compound  space group  method  remark  net magnetic moment μ [μ_B/atom]
NbIrBe  Pnma  DFT-r2SCAN  -  0.00
elpasolite-type K$_{2}$LiFeF$_{6}$  Fm$\bar{3}$m, cubic  r2SCAN+U  -  0.00
Co3 Fe3 Ge2  P$\bar{4}$m2, tetragonal  r2SCAN+rVV10  -  1.40
H4 O4 Pb1 Sn1  C2, monoclinic  r2SCAN+rVV10  -  0.00
CsAgBr2  Cmcm  optB86b-vdW  -  0.00
As6 Re4 S3  R3m, rhombohedral  DFT-r2SCAN  -  0.00
B1 Be1 H5  C2, monoclinic  DFT-r2SCAN  -  0.00
CoFeO3  R3c  r2SCAN+U  -  0.00
Br4 H4 N2 Se4  P$\bar{1}$, triclinic  DFT-r2SCAN  -  0.00
cubic Cs$_{2}$AgBiCl$_{6}$  -  r2SCAN+rVV10  -  0.00
Si  P4$_{2}$/ncm, tetragonal  DFT-r2SCAN  -  0.00
AsIO6  R-3  r2SCAN+rVV10  -  0.00
Ba1 O4 Sr1 Ti1  P$\bar{1}$, triclinic  DFT-r2SCAN  -  0.00
Hg1 Na1 S3 Y1  P2$_{1}$/m, monoclinic  r2SCAN+rVV10  -  0.00
Au2 Cd1 O2  I4$_{1}$/amd, tetragonal  r2SCAN+rVV10  -  0.00
Cl5 In3 Se2  P3, trigonal  HSE06+D3  -  0.00
Br2 Cr1 I1  C2/m, monoclinic  r2SCAN+rVV10  the magnetic order is undecided  0.75
Ge1 S1 Se1 Sr1  P2$_{1}$, monoclinic  r2SCAN+rVV10  -  0.00
F6 Ga1 Rb1 Zr1  Cmcm, orthorhombic  DFT-r2SCAN  -  0.00
Ca3 Mg1 Si2  Pmc2$_{1}$, orthorhombic  r2SCAN+rVV10  -  0.00
Br4 Ge1 S2 Y4  P$\bar{3}$m1, trigonal  DFT-r2SCAN  -  0.00
Br4 Na3 Tl1  Pm$\bar{3}$m, cubic  r2SCAN+rVV10  -  0.00
Ba2 Se3 Sn2 Te1  Pc, monoclinic  HSE06+D3  -  0.00
La2 S2 Se1  I$\bar{4}$2d, tetragonal  DFT-r2SCAN  -  0.00